compound & symmetry & method & unscreened Drude plasma energy [eV] & minimum unscreened plasma energy over polarizations [eV] & lowest plasmon excitation energy [eV] & Q_LSP (−ε′/ε″) at 633 nm & solar-weighted absorptance of an optically thick sample [%] & T_vis of a 10 nm film [%] \\
\hline
AsBiPd3 & Immm & r2SCAN & 4.30 & 4.02 & 16.34 & 0.42 & 35 & 27 \\